DFT results

* Sr4CoMn2O9 (P1): r2SCAN+U rigidity modulus 64.6 GPa, Young's modulus E 164 GPa, negative ratio of transverse to axial strain 0.27, ρ 5.33 g cm⁻³, bulk modulus B 118 GPa, Ranganathan–Ostoja-Starzewski anisotropy index 0.33
* tetragonal Ti-Ru-Rh compound Ti4RuRh3 (P4/mmm): DFT (r2SCAN) ε″ (interband, 0.5 eV) 53, ε″ (interband, 0.75 eV) 29, ε″ (interband, 1 eV) 20, ε″ (interband, 1.25 eV) 19, ε″ (interband, 1.5 eV) 18, ε″ (interband, 2 eV) 17
* SrPt2Zn4 (P42/mnm): hybrid DFT (HSE06) mean density of states in a window of roughly ±0.4 eV centred on E_F 0.238 states/eV per atom
* Ag2TiWO6 (R3): DFT (r2SCAN) heat of formation -2.0 eV/atom
* tetragonal Al2CuIr2NiTi2 (P-4m2): DFT (r2SCAN) Ir–Al nearest-neighbor distance 2.61 Å, Ni–Al nearest-neighbor distance 2.61 Å, Ti–Ir nearest-neighbor distance 2.61 Å, Ti–Ni nearest-neighbor distance 2.61 Å, Cu–Al nearest-neighbor distance 2.62 Å
* monoclinic Ba2SbSe6U (P21/c): r2SCAN+rVV10 EFG V_zz (Ba) -4.04 ×10²¹ V/m², Ba-site field-gradient asymmetry parameter 0.38, modulus of the barium nuclear quadrupole coupling e²Qq/h 23.1 MHz, Ba NQR frequency ν_NQR (highest line) 11.8 MHz, EFG V_zz (Sb) 1.80 ×10²¹ V/m², Sb-site field-gradient asymmetry parameter 0.83
* cobalt aluminide (110) bonded to Ta-terminated tantalum nitride (10−11) (tungsten carbide structure): r2SCAN+rVV10 interface separation energy 4.11 J m⁻², work of adhesion (capped at twice the metal surface energy) 4.11 J m⁻², equilibrium contact angle 57 deg, vertical distance across the interface 2.25 Å
* Ta5Nb4Rh (P4/mmm): DFT (r2SCAN) B_0 201 GPa
* monoclinic C7H12N4O3S (P21): r2SCAN+rVV10 H–O nearest-neighbor distance 0.98 Å, H–N nearest-neighbor distance 1.01 Å, C–H nearest-neighbor distance 1.08 Å, C–N nearest-neighbor distance 1.33 Å, minimum C–C interatomic distance 1.38 Å, O–S nearest-neighbor distance 1.45 Å
* Zr2TiAu (P4/mmm), +1.6% biaxial strain in the (100) plane, other dimensions held: hybrid DFT (HSE06) lowest zone-center optical phonon frequency (negative if imaginary) 83.56 1/cm
* cubic Rb3ScCl6 (rubidium scandium chloride) (Fm-3m), conduction-band electrons: r2SCAN+SOC thermopower at room temperature for a doping level of 1e+18 cm⁻³ -747 μV/K, thermopower at room temperature for a doping level of 1e+19 cm⁻³ -549 μV/K, thermopower at room temperature for a doping level of 1e+20 cm⁻³ -350 μV/K, thermopower at room temperature for a doping level of 1e+21 cm⁻³ -150 μV/K
* melilite-type barium magnesium disilicate: DFT (r2SCAN) average volume per atom 15 A^3/atom
* trigonal AcO6TeTl (P-31c): DFT (r2SCAN) Te–O nearest-neighbor distance 1.94 Å, Tl–O nearest-neighbor distance 2.26 Å, Ac–O nearest-neighbor distance 2.54 Å
* monoclinic Na2CuF6 (sodium copper fluoride) (P21/c): r2SCAN shifted to the HSE06 gap calculated absorption edge offset above E_g 0.02 eV, direct optical absorption onset E_onset at 10 μm⁻¹ 3.02 eV, coefficient of direct absorption for 589 nm light 0.00 per μm, η_max of an ideal 0.5 μm thick solar cell (direct transitions only) 8.0 %
* monoclinic LiBa2AlO4 (lithium barium aluminum oxide) (P21/m): DFT (r2SCAN) average atomic basin volume of lithium from Bader analysis 3.2 Å^3, average atomic basin volume of barium from Bader analysis 23.7 Å^3, average atomic basin volume of aluminum from Bader analysis 3.5 Å^3, average atomic basin volume of oxygen from Bader analysis 17.0 Å^3
* hexagonal Mg3BiN (magnesium bismuth nitride) (P63/mmc), temperature: 600, bands: hse06, carriers: holes, doping: 19: strained cells' levels (r2SCAN, without spin-orbit coupling) valence-band deformation potential 2.4 eV
* monoclinic Tc2ZnSi3 (technetium zinc silicide) (C2): hybrid DFT (HSE06) calculated E_g 1.2 eV
* tetragonal Zr4ZnSb (zirconium zinc antimonide) (P4/mcc): DFT (r2SCAN) heat of formation -0.4 eV/atom
* NaHoS2(10-14)/lead zirconate (100) heterostructure: r2SCAN+rVV10 with HSE06 band edges (remark: 4f levels left out) band offset VBM(NaHoS2) − VBM(PbZrO3) -0.57 eV, band offset CBM(NaHoS2) − CBM(PbZrO3) -0.99 eV
* orthorhombic V-W-Mo compound VW4Mo3 (Immm): DFT (r2SCAN) average volume per atom 15 A^3/atom
* MgS (R3m): DFT (r2SCAN) position of the strongest Raman peak 330 1/cm, percent area of the most intense Raman band 29, scattering efficiency of the most intense Raman band 8.1 ×10⁻⁹ per cm per sr, total Raman scattering efficiency 28 ×10⁻⁹ per cm per sr, directionally averaged high-frequency permittivity 3.76 [observed: MgS (rock-salt, Fm-3m): electronic permittivity 5.11]
* monoclinic NaMnZr2F11 (sodium manganese zirconium fluoride) (C2/m), (1 0 0) facet, outermost layer a half layer of F, subsurface F, from the bulk band edges: r2SCAN+U surface electron affinity (EA) 3.4 eV
* rhombohedral KPrO2 (potassium praseodymium oxide) (R-3m): DFT (r2SCAN) effective hole mass parallel to the ab plane 2.2 m_0, hole effective mass along [001] 7.5 m_0
* Ba2ZnSn7 (P-4m2): DFT (r2SCAN) Sn 5p orbital occupancy per atom 2.9, DOS-weighted average of E − E_F over occupied Sn 5p states -3.05 eV
* trigonal Cs2TcF6 (cesium technetium fluoride) (P-3m1): DFT (r2SCAN) EFG V_zz (Cs) 1.09 ×10²¹ V/m², Cs-site field-gradient asymmetry parameter 0.00, modulus of the cesium nuclear quadrupole coupling e²Qq/h 0.090 MHz, Cs NQR frequency ν_NQR (highest line) 0.019 MHz, EFG V_zz (Tc) 1.65 ×10²¹ V/m², Tc-site field-gradient asymmetry parameter 0.00
* cubic Zr3SnO8 (zirconium tin oxide) (P-43m): DFT-PBEsol lowest zone-center optical phonon frequency (negative if imaginary) 118.7 1/cm, lattice thermal conductivity (κ_xx + κ_yy + κ_zz)/3 at room temperature 4.608 W/(m·K), isotopically pure lattice thermal conductivity κ_pure at room temperature, averaged over x, y and z 4.632 W/(m·K)
* tetragonal Sc-Co-Pt compound Sc2CoPt (P4/mmm): DFT (r2SCAN) Sc–Co nearest-neighbor distance 2.75 Å, Sc–Pt nearest-neighbor distance 2.82 Å
* monoclinic C6H10CdCl4N2 (P21/c): r2SCAN+rVV10 Pugh's ratio B/G 3.09, longitudinal speed of sound 4.06 km s⁻¹, S-wave velocity V_S 1.93 km s⁻¹, mean sound velocity v_m 2.17 km s⁻¹, characteristic Debye temperature Θ 283 K, minimum lattice contribution to the thermal conductivity 0.84 W/(m·K)
* rhombohedral Fe-Al compound Fe3Al13(10-11) (R3c), outermost layer 2 Al, subsurface Al: DFT (r2SCAN) WF 4.4 eV
* trigonal BaMg2P2 (barium magnesium phosphide) (P-3m1), O-on-P substitution: r2SCAN+rVV10 with HSE06 band edges E(+1/0) - E_VBM 1.76 eV, donor ionization energy (+1/0) 0.03 eV
* monoclinic Au2GeS2Se2Sr (C2): r2SCAN and r2SCAN+rVV10 static dielectric constant ε_0 15
* monoclinic HfTaW2C4 (hafnium tantalum tungsten carbide) (C2/m), (001) biaxial strain, ε = -0.8%: OFR2 average volume per atom 11 A^3/atom